Computed values

## rhombohedral Mg2FeNbO6 (R3, No. 146)
r2SCAN+U results
highest phonon frequency ω_max: 795 cm⁻¹
frequency of the highest longitudinal optical (LO) mode at the Γ point: 789 cm⁻¹
DOS-weighted average phonon frequency ωav: 381 cm⁻¹
θD (from mean phonon frequency): 731 K
maximum phonon gap: 61 cm⁻¹
zero-point energy: 70.8 meV atom⁻¹

## orthorhombic barium tetratitanate (Pmmn, No. 59)
DFT (r2SCAN) results
magnetization M: 0.00 Bohr magnetons per atom

## tetragonal zinc orthostannate (I-42d, No. 122)
PET-OMat-S (machine-learned potential) results
atomic volume: 13.7 Å^3/atom

## trigonal ordered In0.25Ga0.75N (P3m1, No. 156), substitutional Ho on the In site, at the chemical potentials of the host's decomposition phases
r2SCAN with HSE06 band edges results
defect formation enthalpy with the Fermi energy at midgap: 0.93 eV

## monoclinic MgIn2Ga3 (C2/c, No. 15)
DFT (r2SCAN) results
Fermi-level DOS projected onto In 5s orbitals (per eV per In atom): 0.11
Fermi-level DOS projected onto In 5p orbitals (per eV per In atom): 0.29
Fermi-level DOS projected onto Ga 4s orbitals (per eV per Ga atom): 0.098
Fermi-level DOS projected onto Ga 4p orbitals (per eV per Ga atom): 0.32

## Co4CuSe8 (F-43m)
DFT-PBEsol results
heat of formation: -0.34 eV/atom

## orthorhombic Hf2TiMoN2 (Amm2, No. 38), substitutional S on the N site (next to 4 Hf, 1 Mo and 1 Ti), 1 out of 8
MS-PBEl results
density of states within about 0.4 eV of the Fermi energy: 0.561 states/eV per atom

## 15R-zinc sulfide
DFT (r2SCAN) results
convex hull distance ΔE_hull: 0.0 meV atom⁻¹
E_coh: 3.19 eV/atom
density ρ: 4.13 g/cm3
experimental value: ZnS (phase not stated): cohesive energy = 615.51 kJ/mol, or 3.1897 eV per atom (standard enthalpy of atomisation at 298 K); ZnS (α, hexagonal, P63mc): density = 3.98 g/cm³

## tetragonal BaCaBiF (P4/nmm, No. 129)
DFT-PBEsol results
remark: without LO-TO splitting
highest Γ-point phonon frequency: 217 cm⁻¹

## HfTi5Ru4 (P4/mmm)
DFT (r2SCAN) results
hafnium 5d occupation number per atom: 3.3
DOS-weighted average of E − EF over occupied Hf 5d states: -1.37 eV
titanium 3d occupation number per atom: 2.8
DOS-weighted average of E − EF over occupied Ti 3d states: -2.31 eV
ruthenium 4d occupation number per atom: 7.4
DOS-weighted average of E − EF over occupied Ru 4d states: -2.93 eV

## orthorhombic TlAuGeTe3 (Cmcm, No. 63), (021) surface plane
DFT (r2SCAN) results
remark: perhaps lowered by a distortion
surface energy: 0.22 J/m²

## Pnma PtSi(100) on F-43m GaP(110)
r2SCAN+rVV10 results
remark: this method failed a lab check: work of separation
work of separation W_sep: 1.38 J/m²